| Compound | Space group | System | Method | Remark | Result |
|---|---|---|---|---|---|
| half-Heusler MgPtSb | F-43m | - | GGA-PBEsol | - | electronic density of states near the Fermi level (within about 0.2 eV) 0.415 states/eV per atom; average Fermi velocity 8.022 10⁵ m/s |
| MgHf3N4 | Pm-3m | - | GAM | - | electronic density of states near the Fermi level (within about 0.2 eV) 0.155 states/eV per atom |
| Cu3Zn | Pm-3m | (111) surface, 4.2 Å film | AM05 | doubtful: the k-mesh, or the interpolation on it, may be too coarse | electronic density of states near the Fermi level (within about 0.2 eV) 0.342 states/eV per atom |
| Ir3TiAl4 | P2/m | - | r²SCAN | - | electronic density of states near the Fermi level (within about 0.2 eV) 0.417 states/eV per atom |
| IPSrZr(11-20) | R3m | 6.0 Å thick | GGA-PBEsol | - | electronic density of states near the Fermi level (within about 0.2 eV) 0.663 states/eV per atom |
| Sr-Sn-Bi compound Sr2Sn2Bi | - | (110)-oriented film, slab thickness of about 9 Å, indexed in the ordered cell, Sn atoms nearest the surface replaced with Ge | GGA-PBEsol | doubtful | electronic density of states near the Fermi level (within about 0.2 eV) 0.690 states/eV per atom |
| Hf-Pt-Pd compound HfPtPd2 | Cmcm | (001) facet, 9.2 Å thick | GGA-PBEsol | - | electronic density of states near the Fermi level (within about 0.2 eV) 0.357 states/eV per atom |
| AsLaSbZn2 | P4/nmm | - | GGA-PBEsol | - | electronic density of states near the Fermi level (within about 0.2 eV) 0.370 states/eV per atom |
| Cl2F6Fe | R-3 | under an applied pressure of 6 GPa | PBEsol+SOC | - | electronic density of states near the Fermi level (within about 0.2 eV) 0.506 states/eV per atom; max. atomic spin moment ms 2.162 Bohr magnetons; max. abs. orbital moment on a single atom 0.089 Bohr magnetons |
| MgLaSc2Pd4 | R-3m | (11-20) surface, 9.1 Å film | HSE | - | electronic density of states near the Fermi level (within about 0.2 eV) 0.490 states/eV per atom |
| Heusler Pd2ScSn | Fm-3m | - | GGA-PBEsol | - | electronic density of states near the Fermi level (within about 0.2 eV) 0.482 states/eV per atom; average Fermi velocity 4.939 10⁵ m/s; Drude ħω_p (rms average over x, y and z) 4.364 eV; direction-averaged ρλ 14.17 10⁻¹⁶ Ω m² |
| Pt-Cu-Ga compound PtCu4Ga | P-3m1 | (10-10) facet, 10.8 Å thick | SG4 | - | electronic density of states near the Fermi level (within about 0.2 eV) 0.356 states/eV per atom |
| Ta-Ni-Sn compound TaNi6Sn | P4/mmm | with the lattice vectors of TaPt6Sn | HISS | - | electronic density of states near the Fermi level (within about 0.2 eV) 0.510 states/eV per atom |
| CaGeRh3Si | P-6m2 | - | WC | doubtful | electronic density of states near the Fermi level (within about 0.2 eV) 0.301 states/eV per atom |
| Hf2ScN (hafnium scandium nitride) | P6_3/mmc | with the lattice vectors of Hf2InN | MS1 | - | electronic density of states near the Fermi level (within about 0.2 eV) 0.699 states/eV per atom |
| Mg-Sc-Sn compound Mg2ScSn | P4/mmm | +2.4% (001) biaxial strain, out-of-plane dimension fixed | vdW-DF-cx | - | electronic density of states near the Fermi level (within about 0.2 eV) 0.400 states/eV per atom; average Fermi velocity 6.098 10⁵ m/s; ΔE vs. the undeformed cell 11.09 meV per atom; average in-plane normal stress (+ tensile, − compressive) 3.353 GPa |